Within r²SCAN+rVV10, In4CdP4S in R3m is found to have a unit cell volume (hexagonal axes, Z = 3) of 762.9 Å³.

PdSnS (palladium tin sulfide) in P2_13 was studied in PBEsol, where its unit cell volume (Z = 4) equals 227.9 Å³.

Within TM, NbRu2Pt intermetallic in P4/mmm is found to have a unit cell volume (Z = 1) of 58.72 Å³.

WRhPt3Ni in Cmcm was studied in r2SCAN, where its unit cell volume equals 343.8 Å³, its number of formula units Z equals 4 and its volume per atom equals 14.32 Å³.

Within MACE-MPA-0 (machine-learned potential), In2BP2As in P3m1 is found to have a unit cell volume of 134.9 Å³ and a number of atoms in the cell of 6.

Within r2SCAN, RbNaAuAs (rubidium sodium gold arsenide) in Ama2 is found to have a unit cell volume (Z = 4) of 458.3 Å³.

Within r2SCAN, Cu2WO4 (copper tungsten oxide) in Pbcn is found to have a unit cell volume (28 atoms) of 353.9 Å³.

K3MnCO3As in P2_1 was studied in r2SCAN, where its unit cell volume (18 atoms) equals 346.0 Å³.

Ti4BN2 in Cmcm was studied in r2SCAN, where its unit cell volume (28 atoms) equals 307.2 Å³.

Within PET-MAD-S 1.6 (machine-learned potential), BaInSiF in P4/nmm is found to have a unit cell volume of 192.2 Å³, a number of formula units Z of 2 and a volume per atom of 24.02 Å³.

Within r2SCAN, Pd2In in Pnma is found to have a unit cell volume (12 atoms) of 198.2 Å³.

Within PET-OMat-S (machine-learned potential), POF in P41212 is found to have a unit cell volume of 199.2 Å³, a number of formula units Z of 4 and a volume per atom of 16.60 Å³.

potassium trifluoroferrate(II) (KFeF3) in Cmmm was studied in r²SCAN+U, where its unit cell volume equals 139.6 Å³ and its number of formula units Z equals 2.

Within MACE-MPA-0 (machine-learned potential), WPt2Ni in I4/mmm is found to have a unit cell volume (Z = 2) of 115.5 Å³.

Within AM05, Zr2VCo3 intermetallic in R-3m is found to have a unit cell volume (hexagonal axes) of 248.5 Å³ and a number of atoms in the cell of 18.

Ta2Se5 (tantalum selenide) in Cmmm was studied in PBE, where its unit cell volume equals 402.4 Å³ and its number of atoms in the cell equals 14.